Crystal & Space group & Functional & Electron effective mass [electron masses] \\
\hline
Li8RhO6 & R-3, rhombohedral & r²SCAN & 18.00 \\
AuInS2 & I-42m, tetragonal & r²SCAN+rVV10 & 0.75 \\